Calculated properties

DFT (r2SCAN) gives AgRuO3 in R-3c a net spin moment of 0.00 μB/atom.
DFT (r2SCAN) predicts that cubic CaScCo₄ in F4̄3m has a net spin moment of 0.82 μB/atom.
r²SCAN+rVV10 predicts that hexagonal Cs₅PdAs₂ in P6₃/mmc has a net spin moment of 0.12 μB/atom.
WC predicts that orthorhombic Fe₅Al₃ in Cmmm (uniaxially strained by +0.75% along [001]) has a net spin moment of 0.41 μB/atom.
DFT (r2SCAN) predicts that monoclinic Ca₃Co₂Ga₃ in C2/m has a net spin moment of 0.00 μB/atom.
DFT (r2SCAN) predicts that Sc3Ni2Ga9 in Immm has a net spin moment of 0.00 μB/atom.
DFT (r2SCAN) predicts that tetragonal VMnPd₆ in P4/mmm has a net spin moment of 0.00 μB/atom.
r²SCAN+U+rVV10 predicts that tetragonal Ba₄ZnScOsMoO₁₂ in P4/mmm has a net spin moment of 0.00 μB/atom.
HISS gives tetragonal YMnFeGe₂ in I4̄m2 (biaxial ε∥ = +0.75%, (001) plane) a net spin moment of 1.22 μB/atom.
DFT (PBEsol) gives orthorhombic Ti₆Co₅Ir in Immm a net spin moment of 0.40 μB/atom.
r²SCAN+rVV10 predicts that rhombohedral Ca₄Y₃ScTe₈ in R3̄m has a net spin moment of 0.01 μB/atom.
r²SCAN+U predicts that triclinic InMoO₃ in P1̄ has a net spin moment of 0.00 μB/atom.
mBEEF predicts that trigonal Ca₃Fe₂PbO₉ in P3̄m1 (fixed Ba₃Fe₂PbO₉ cell) has a net spin moment of 0.53 μB/atom.
DFT (r2SCAN) predicts that hexagonal LiGdAu₂ in P6₃/mmc has a net spin moment of 0.00 μB/atom.
r²SCAN+U predicts that trigonal CsNaNpI₆ in P3̄1c has a net spin moment of 0.00 μB/atom.
rev-vdW-DF2 predicts that monoclinic MoMnSe₄ in C2/m (fixed CrMnSe₄ cell) has a net spin moment of 0.46 μB/atom.
hybrid DFT (HSE06) gives rhombohedral Ni₂InO₄ in R3̄m (remark: the magnetic order is undecided) a net spin moment of 0.00 μB/atom.
DFT (r2SCAN) predicts that EuPdAl4Si2 in P4/mmm has a net spin moment of 0.87 μB/atom.
DFT (r2SCAN) gives tetragonal Ce₂Ni₃AuSn₄ in P4̄m2 a net spin moment of 0.00 μB/atom.
r²SCAN+U+rVV10 gives trigonal TlMgMnCl₆ in P3̄ a net spin moment of 0.00 μB/atom.
DFT (PBEsol) predicts that trigonal CsYHf₂Zr₂N₆ in P3̄m1 has a net spin moment of 0.00 μB/atom.
r²SCAN+U predicts that trigonal NiMnSbO₆ in P3̄1c has a net spin moment of 0.00 μB/atom.
r²SCAN+U gives orthorhombic CsZnMnF₆ in Imma a net spin moment of 0.00 μB/atom.
r²SCAN+U gives monoclinic Ti₂Si₂O₇ in C2/m a net spin moment of 0.00 μB/atom.
r²SCAN+rVV10 predicts that orthorhombic HgP₂ in Pna2₁ has a net spin moment of 0.00 μB/atom.
DFT (r2SCAN) predicts that rhombohedral Ca₅Al₉ in R3̄m has a net spin moment of 0.00 μB/atom.
DFT (r2SCAN) gives monoclinic Sr₆Gd₂Al₄O₁₅ in C2 a net spin moment of 0.52 μB/atom.
r²SCAN+rVV10 predicts that CsPuH2Cl8 in P-1 has a net spin moment of 0.00 μB/atom.
AM05 predicts that tetragonal TiCoPtZn in I4̄m2 has a net spin moment of 0.00 μB/atom.
MS2 predicts that LaPdSn in Pnma has a net spin moment of 0.00 μB/atom.
DFT (r2SCAN) predicts that the (100) surface of CoNi3Al3 in Imm2 (6.6 Å film) has a net spin moment of 0.32 μB/atom.
DFT (r2SCAN) predicts that monoclinic Mn₂Fe₃Al₃ in C2/m has a net spin moment of 1.60 μB/atom.